Computed values

compound  space group  functional  remark  result
cubic Laves phase Co₂Zr  -  EAM (force field)  -  volume of the conventional unit cell (24 atoms) 333.0 Å³
tetragonal CdTlCl (cadmium thallium chloride)  P4/nmm  PET-OMat-S (machine-learned potential)  -  volume of the conventional unit cell (6 atoms) 189.4 Å³
hexagonal HfMoSi (hafnium molybdenum silicide)  P-62m  BEEF-vdW  -  cell volume V (Z = 3) 149.3 Å³; volume per atom 16.59 Å³
orthorhombic MnCd₄Se₂Te₃  Imm2  HISS  not the ground state  volume of the unit cell (20 atoms) 635.2 Å³
tetragonal Zn₈Si (zinc silicide)  I4/mmm  r2SCAN meta-GGA  -  unit cell volume (18 atoms) 260.5 Å³
rhombohedral IrCu intermetallic  R-3m  r2SCAN meta-GGA  -  unit-cell volume (hexagonal axes) 78.60 Å³; number of formula units Z 3; volume per atom 13.10 Å³
Ag3PO4  P-43n  SCAN  -  unit cell volume 216.2 Å³; number of formula units Z 2; volume per atom 13.51 Å³
ThTi6N2  P-421m  r2SCAN meta-GGA  -  volume of the unit cell (Z = 4) 568.8 Å³
orthorhombic BaSi₂O₅  Pnma  r2SCAN meta-GGA  -  volume of the conventional unit cell 483.5 Å³; number of formula units Z 4
trigonal CSi₂  P-3m1  DFT (PBE)  -  unit cell volume (Z = 2) 79.72 Å³
orthorhombic BaIn₂ intermetallic  Imma  r2SCAN meta-GGA  -  volume of the conventional unit cell (Z = 4) 391.3 Å³
orthorhombic ordered Sn₀.₂₅Si₀.₇₅Pb  Amm2  HSE06 hybrid DFT  -  unit cell volume 505.3 Å³; number of atoms in the cell 16
SrIrSi  P4/nmm  HSE12s  -  cell volume V 146.5 Å³; number of formula units Z 2
trigonal GaLiGe₂Si₅As₂  P3m1  r²SCAN+rVV10  -  unit cell volume 232.6 Å³; number of atoms in the cell 11
monoclinic Na₂ZnTiO₄ (sodium zinc titanium oxide)  Pc  r2SCAN meta-GGA  -  volume of the conventional unit cell (16 atoms) 219.2 Å³
tetragonal FeTe  P4/nmm  r²SCAN+rVV10  -  unit cell volume 100.6 Å³; number of formula units Z 2
rhombohedral Rb₂K₂SeTe  R3m  DFT (PBEsol)  -  volume of the unit cell (hexagonal axes) 778.2 Å³; number of atoms in the cell 18
Sc2BiSe  R-3m  r2SCAN meta-GGA  -  cell volume V (hexagonal axes) 283.6 Å³; number of formula units Z 3
monoclinic KLiMnO₃ (potassium lithium manganese oxide)  C2/m  r²SCAN+U  -  volume of the conventional unit cell 308.9 Å³; number of formula units Z 4
rhombohedral BiBa₂SbO₆  -  PET-MAD-S 1.6 (machine-learned potential)  -  cell volume (hexagonal axes, Z = 3) 472.2 Å³
tetragonal NaKSbOF₅  P42₁2  r2SCAN meta-GGA  -  cell volume V 295.2 Å³; number of formula units Z 2
orthorhombic AlBe₂Cl₃F₄  Fmmm  r2SCAN meta-GGA  -  volume of the conventional unit cell (Z = 8) 1323 Å³; volume per atom 16.54 Å³
CuSbTeS  Pnma  vdW-DF3-opt2  -  volume of the conventional unit cell 398.9 Å³; number of atoms in the cell 16; volume per atom 24.93 Å³
tetragonal Mo₂ZrTiN₄ (molybdenum zirconium titanium nitride)  P4mm  r2SCAN meta-GGA  -  cell volume 83.52 Å³; number of formula units Z 1; volume per atom 10.44 Å³
orthorhombic ordered Ga₀.₅Al₀.₅P  Pmn2₁  MACE-MPA-0+D3(BJ) (machine-learned potential)  -  unit cell volume 162.7 Å³; number of atoms in the cell 8; volume per atom 20.33 Å³
tetragonal NbAu₂ intermetallic  I4/mmm  DFT-LDA  -  cell volume 100.0 Å³; number of formula units Z 2; volume per atom 16.67 Å³
triclinic MgFe₃Cr₂VP₆O₂₄  P1  r²SCAN+U  -  unit-cell volume 447.3 Å³; number of formula units Z 1
hexagonal UIrAl intermetallic  P-62m  MACE-MPA-0 (machine-learned potential)  -  volume of the conventional unit cell (9 atoms) 167.5 Å³
Ca3Ag3Ga8  Immm  r2SCAN meta-GGA  -  unit-cell volume (28 atoms) 541.8 Å³
tetragonal NbF₄ (niobium fluoride)  I4/mmm  r²SCAN+rVV10+SOC  -  unit cell volume 128.9 Å³; number of atoms in the cell 10
rutile-type FeF₂  -  PET-OMat-S (machine-learned potential)  -  unit cell volume (6 atoms) 76.77 Å³; volume per atom 12.80 Å³
rhombohedral ordered Cd₀.₅Zn₀.₅Se  R3m  DFT (PBEsol)  -  cell volume V (hexagonal axes, 12 atoms) 301.5 Å³; volume per atom 25.13 Å³